First-principles data

crystal  space group  functional  remark  result  measured
barium superoxide  C2  r²SCAN  -  energy above the hull (EAH) 86 meV/atom; cohesion energy 3.86 eV atom⁻¹; ρ<sub>calc</sub> 4.34 g/cm^3  -
montroseite vanadium(III) oxide hydroxide  -  r2SCAN+U  -  energy above the hull (EAH) 0.0 meV/atom; ρ<sub>calc</sub> 3.96 g/cm^3  density 4 g/cm³ (montroseite)
Sr2La2MgTi3O12  P21/c  r²SCAN  -  energy above the hull (EAH) 21 meV/atom; cohesion energy 6.55 eV atom⁻¹; ρ<sub>calc</sub> 5.59 g/cm^3  -
pentasodium triphosphate  C2/c  r²SCAN  -  energy above the hull (EAH) 0.0 meV/atom; cohesion energy 4.86 eV atom⁻¹; ρ<sub>calc</sub> 2.64 g/cm^3  Na5P3O10 (phase not stated): density 2.55 g/cm³
K4SnBr6  R-3c  r2SCAN+rVV10  -  energy above the hull (EAH) 15 meV/atom; cohesion energy 3.12 eV atom⁻¹; ρ<sub>calc</sub> 3.36 g/cm^3; DFT+SOC formation energy -1.655 eV atom⁻¹  -
PuY<sub>2</sub>Na<sub>3</sub>O<sub>6</sub>  C2/m  r²SCAN  -  energy above the hull (EAH) 17 meV/atom; cohesion energy 5.57 eV atom⁻¹; ρ<sub>calc</sub> 5.72 g/cm^3; DFT+SOC formation energy -2.922 eV atom⁻¹  -
Ti<sub>2</sub>Pr<sub>2</sub>O<sub>5</sub>S<sub>2</sub>  I4/mmm  r²SCAN  4f levels left out  energy above the hull (EAH) 0.0 meV/atom; ρ<sub>calc</sub> 4.95 g/cm^3  -
NiK<sub>2</sub>I<sub>4</sub>  P-1  r2SCAN+U+rVV10  -  energy above the hull (EAH) 50 meV/atom; ρ<sub>calc</sub> 3.91 g/cm^3; DFT+SOC formation energy -1.025 eV atom⁻¹  -
ScNaSiS<sub>4</sub>  P2<sub>1</sub>/m  r²SCAN  -  energy above the hull (EAH) 53 meV/atom; cohesion energy 4.51 eV atom⁻¹; ρ<sub>calc</sub> 2.48 g/cm^3  -
manganese(IV) fluoride  Pnma  r2SCAN+U+rVV10  -  energy above the hull (EAH) 38 meV/atom; ρ<sub>calc</sub> 3.36 g/cm^3  -
KEuMo2O8  P-1  r²SCAN  -  energy above the hull (EAH) 0.0 meV/atom; cohesion energy 5.57 eV atom⁻¹; ρ<sub>calc</sub> 4.88 g/cm^3  -
OsHoSr<sub>2</sub>O<sub>6</sub>  C2/m  r²SCAN  4f levels left out  energy above the hull (EAH) 0.0 meV/atom; ρ<sub>calc</sub> 7.58 g/cm^3; total magnetic moment without the 4f contribution 0.00 μB per formula unit; DFT+SOC formation energy -2.766 eV atom⁻¹  -
RhCuSr<sub>3</sub>O<sub>6</sub>  C2/c  r²SCAN  -  energy above the hull (EAH) 0.0 meV/atom; cohesion energy 5.02 eV atom⁻¹; ρ<sub>calc</sub> 5.82 g/cm^3  -
Ta<sub>2</sub>Mg<sub>2</sub>CuO<sub>8</sub>  C2/c  r²SCAN  -  energy above the hull (EAH) 65 meV/atom; cohesion energy 6.23 eV atom⁻¹; ρ<sub>calc</sub> 6.94 g/cm^3; DFT+SOC formation energy -2.693 eV atom⁻¹  -
MnSr<sub>2</sub>As<sub>2</sub>  Ibam  r2SCAN+rVV10  -  energy above the hull (EAH) 0.0 meV/atom; cohesion energy 3.88 eV atom⁻¹; ρ<sub>calc</sub> 4.69 g/cm^3  -
technetium(IV) oxide  P2<sub>1</sub>/c  r²SCAN  -  energy above the hull (EAH) 0.0 meV/atom; cohesion energy 5.65 eV atom⁻¹; ρ<sub>calc</sub> 6.67 g/cm^3  density 6.9 g/cm³
PtZrGe  F-43m  r²SCAN  -  energy above the hull (EAH) 0.0 meV/atom; cohesion energy 6.21 eV atom⁻¹; ρ<sub>calc</sub> 10.15 g/cm^3; DFT+SOC formation energy -1.118 eV atom⁻¹  -
C<sub>8</sub>H<sub>16</sub>Cl<sub>6</sub>O<sub>5</sub>Re<sub>2</sub>  P-1  r2SCAN+rVV10  -  energy above the hull (EAH) 144 meV/atom; cohesion energy 4.27 eV atom⁻¹; ρ<sub>calc</sub> 2.92 g/cm^3; DFT+SOC formation energy -0.556 eV atom⁻¹  -
Ba2GaAl  R3m  r2SCAN+rVV10  -  energy above the hull (EAH) 23 meV/atom; cohesion energy 3.18 eV atom⁻¹; ρ<sub>calc</sub> 3.87 g/cm^3  -
NH<sub>6</sub>VP<sub>2</sub>O<sub>6</sub>  Cmc2<sub>1</sub>  r2SCAN+U+rVV10  -  energy above the hull (EAH) 0.0 meV/atom; ρ<sub>calc</sub> 2.48 g/cm^3  -
CaSiO3  P21/m  r²SCAN  -  energy above the hull (EAH) 56 meV/atom; cohesion energy 6.28 eV atom⁻¹; ρ<sub>calc</sub> 2.94 g/cm^3  CaSiO3 (wollastonite 1A, P-1): density 2.9 g/cm³ (X-ray density)
double perovskite BiO6SmSr2  -  r²SCAN  4f levels left out  energy above the hull (EAH) 0.0 meV/atom; ρ<sub>calc</sub> 6.84 g/cm^3; DFT+SOC formation energy -2.580 eV atom⁻¹  -
Cs<sub>3</sub>SiS<sub>3</sub>  C2/m  r2SCAN+rVV10  -  energy above the hull (EAH) 0.0 meV/atom; cohesion energy 3.71 eV atom⁻¹; ρ<sub>calc</sub> 3.68 g/cm^3  -
FrRb2Au3Sb2  R-3m  r2SCAN+rVV10  -  energy above the hull (EAH) 0.0 meV/atom; ρ<sub>calc</sub> 7.61 g/cm^3; DFT+SOC formation energy -0.515 eV atom⁻¹  -